| Formula | Symmetry | Case | Theory | Remark | Result |
|---|---|---|---|---|---|
| TiSnO4 (100) surface | Cmmm | terminated by O over TiSnO2, from the bulk band edges | r²SCAN | - | surface ionization energy 8.47 eV |
| YScO3(100) [Pnma] on Na2PtO2(001) [Immm] | - | - | r2SCAN+rVV10 with HSE06 band edges | - | valence offset (film less substrate) -1.73 eV; conduction offset (film less substrate) 1.38 eV |
| Rb2AsCl5 | I4mm | - | MACE-MPA-0 (machine-learned potential) | - | elastic constant C44 5.27 GPa; Poisson's ratio (Hill average) 0.262; longitudinal speed of sound in a polycrystal 2.646 km/s; transverse speed of sound in a polycrystal 1.503 km/s; elastic Debye temperature 154.3 K |
| HoB2C2 | P4/mbm | - | r²SCAN | - | resistivity times mean free path along worst axis 15.5 ×10⁻¹⁶ Ω m² |
| Ag3TcBr7 | Cm | - | r2SCAN+rVV10 | - | hole mass (along b) 1.0 m_e; hole mass (at 22° from [101]) 3.2 m_e; hole mass (at 5° from [10−1]) 5.7 m_e |
| Ba2SrNSb | P4/mmm | at the lattice parameters of Ba2SrNBi | HSE06 | - | computed smallest direct gap 0.358 eV |
| amorphous ZrO2 with a crystalline Zr3NbC4 overlayer | - | - | r2SCAN with HSE06 band edges | a learned potential made the glass; doubtful | hole barrier 3.753 eV |
| Hf2Mo2SiO12 | Pbcn | - | r²SCAN | - | bulk modulus 46 GPa |
| YMgCu2 | P6_3/mmc | - | r²SCAN | - | bulk modulus 76 GPa |
| L12 TiPt3 | Pm-3m | uniaxially strained by +0.5% along [001] | HSE06 | doubtful | density of states within about 0.2 eV of the Fermi level 0.218 states/eV per atom |
| rock salt magnesium monoxide | - | B on the Mg site next to Al on the Mg site | HSE06 | Al_Mg–B_Mg(-3) can rearrange into a lower defect; Al_Mg–B_Mg(-3) has rearranged away from the named sites; the host may rearrange around Al_Mg–B_Mg(-3); some electrons of Al_Mg–B_Mg(-3) may be the host's own; Al_Mg–B_Mg can rearrange into a lower defect | metastable transition level above valence band (-2/-3) 6.29 eV; metastable transition level below conduction band (-2/-3) 0.25 eV |
| Y0.125Ca0.875VO3 | Pnma | random-alloy phase | r2SCAN+U | - | volume 10.8 Å³/atom |
| Cs3NaAg2H6 | P-3m1 | - | r²SCAN | - | energy above hull 29 meV/atom; cohesive energy 2.07 eV/atom; density 3.75 g/cm³ |
| Tl6IO12 (0001) surface | R-3 | - | r²SCAN | - | work function 5.22 eV |
| TeSO4 | Ima2 | - | r²SCAN | has imaginary modes; without LO-TO splitting | top optical phonon 966 cm-1 |
| Y4O4Se3 | Amm2 | - | HSE06 | - | computed band gap 2.01 eV |